Calculated properties

Formula & Space group & Functional & Result \\
\hline
tetragonal Y$_2$PdInPb$_4$ & P4/mmm, #123 & DFT-PBE & unit cell volume 208.5 Å³; number of atoms in the cell 8 \\
orthorhombic KBaBiSb$_2$ & Imm2, #44 & r²SCAN+rVV10 & unit cell volume (10 atoms) 359.0 Å³; volume per atom 35.90 Å³ \\
monoclinic ordered Ta$_{0.5}$Nb$_{0.5}$P & Cm, #8 & DFT-PBEsol & volume of the conventional unit cell (16 atoms) 248.1 Å³ \\
NaAgTe & Pnma & r²SCAN+rVV10 & unit cell volume 296.0 Å³; number of atoms in the cell 12; volume per atom 24.67 Å³ \\
tetragonal CsCo$_2$S$_2$ & I4/mmm, #139 & DFT-PBEsol & volume of the unit cell 186.8 Å³; number of atoms in the cell 10 \\
monoclinic Rb$_2$ZrSnS$_4$ & C2/c, #15 & r²SCAN+rVV10 & cell volume V (32 atoms) 841.0 Å³ \\
Ba2P2S6 & P21/c & r²SCAN+rVV10 & unit cell volume 510.2 Å³; number of formula units Z 2; volume per atom 25.51 Å³ \\
RbIF & I4/mmm & DFT (LDA) & unit cell volume 328.4 Å³; number of formula units Z 4; volume per atom 27.37 Å³ \\
trigonal FeBr$_2$ & P-3m1, #164 & r²SCAN+rVV10 & conventional cell volume (3 atoms) 74.79 Å³; volume per atom 24.93 Å³ \\
tetragonal ordered Cd$_{0.75}$Zn$_{0.25}$S & I-42m, #121 & MACE-MPA-0 (machine-learned potential) & unit cell volume 393.5 Å³; number of atoms in the cell 16 \\
tetragonal AgCuAl$_2$ & P4mm, #99 & rev-vdW-DF2 & unit cell volume 61.17 Å³; number of atoms in the cell 4 \\
triclinic H$_8$Si$_9$C$_4$O$_{15}$F$_6$ & P1, #1 & DFT-r2SCAN & unit cell volume (Z = 1) 609.0 Å³; volume per atom 14.50 Å³ \\
Sr4Pd4Au4As4BiSb3 & I4mm & HSEsol & unit cell volume (40 atoms) 896.0 Å³ \\
tetragonal AuIn$_3$ & I4/mmm, #139 & DFT-PBEsol & cell volume V 178.0 Å³; number of atoms in the cell 8 \\
sphalerite-type CdSe & - & PBE+D3 & cell volume 228.9 Å³; number of formula units Z 4 \\
cubic Be$_4$AgZn & F-43m, #216 & PET-OMat-S (machine-learned potential) & volume of the unit cell (Z = 4) 249.9 Å³ \\